[r2SCAN] triclinic Nd6Si4S17 (P-1): C45 = -1.9 GPa, C46 = -2.1 GPa, C56 = 4.8 GPa
[r²SCAN+rVV10 with HSE06 band edges] rock-salt PbTe (Fm-3m), O substituting for Te: ε(0/−2) − E_v = 1.10 eV, E_c − ε(0/−2) = 0.05 eV
[r2SCAN] double perovskite Ca2GaNbO6, at a temperature of 600 K: frequency ω at which the normalized cumulative κ_L of 100 nm grains reaches 50% = 96 cm⁻¹, frequency ω at which the normalized cumulative κ_L of 100 nm grains reaches 90% = 306 cm⁻¹
[HSE06] trigonal KTlReCl6 (P-31c): theoretical E_gap = 2.96 eV
[r2SCAN] orthorhombic YCuO3 (Pbcm), at a temperature of 300 K: lattice thermal conductivity = 10 W m⁻¹ K⁻¹, monoisotopic lattice thermal conductivity = 10 W m⁻¹ K⁻¹, κ_lat (grain size 100 nm) = 6.0 W m⁻¹ K⁻¹, lattice thermal diffusivity α_L = 3.9 mm²/s, isochoric heat capacity per unit volume = 2.64 MJ/(m³ K), heat-capacity-weighted anharmonic phonon linewidth as a percentage of frequency = 1.7
[r²SCAN+rVV10] I-42d ZnGeP2(100) on I4/mmm Ba4Sb2O(001): work of separation = 1.22 J m⁻², shortest nearest-neighbour distance across the interface = 2.58 Å, interface dipole barrier = 1.02 eV
[r2SCAN] Ti2PtSi2 (P4/mbm): formation energy per atom = -0.94 eV per atom
[r²SCAN with HSE06 band edges] monoclinic Ag4HgGe2S7 (Cc), Hg vacancy, at the defect's most favorable μ limit: formation energy in the +2 charge state with the Fermi level at the valence band maximum = 0.75 eV, formation energy in the 0 charge state with the Fermi level at the valence band maximum = 1.53 eV, formation energy in the -2 charge state with the Fermi level at the valence band maximum = 2.44 eV
[GW (G₀W₀@r²SCAN)] monoclinic SrGa4O7 (C2/c): theoretical E_gap = 5.21 eV
[r²SCAN+rVV10] Fm-3m Pd(111) on P42/mnm MoO2(100), fit 2: work of separation = 1.58 J m⁻², shortest nearest-neighbour distance across the interface = 1.99 Å, work function difference (Pd minus MoO2) = -0.954 eV
[r²SCAN+rVV10] monoclinic NH4CaBr3 (P21): number of electrons in occupied 2p states per N atom = 4.2, centre of gravity of the occupied N 2p states with respect to the top of the valence band = -7.83 eV, number of electrons in occupied 1s states per H atom = 0.5, centre of gravity of the occupied H 1s states with respect to the top of the valence band = -7.83 eV, number of electrons in occupied 4p states per Br atom = 5.7, centre of gravity of the occupied Br 4p states with respect to the top of the valence band = -1.05 eV
[BLYP] HfCo2Au (P4/mmm): atomic volume = 15.1 Å³/atom
[r2SCAN] hexagonal Hf2TeBr2 (P63/mmc): atomic volume = 25.1 Å³/atom
[HSE06] Mg2SnSiP4 (I-4), C on P's site: ε(0/−1) − E_v = 0.43 eV, E_c − ε(0/−1) = 1.91 eV
[r²SCAN+SOC] monoclinic BaPt(PO4)2 (C2/m), mobile holes (h⁺): S at carrier concentration 1e+18 cm⁻³ and T = 300 K = 682 uV/K, S at carrier concentration 1e+19 cm⁻³ and T = 300 K = 484 uV/K, S at carrier concentration 1e+20 cm⁻³ and T = 300 K = 285 uV/K, S at carrier concentration 1e+21 cm⁻³ and T = 300 K = 96 uV/K
[r²SCAN+rVV10 with HSE06 band edges] HgCdTe2 (001) [zincblende (100)] contacted by Hf2Si (001) (remark: this method failed a lab check: a barrier's change between two metals on one substrate): Schottky barrier Φ_n = -0.50 eV, Schottky barrier Φ_p = 0.94 eV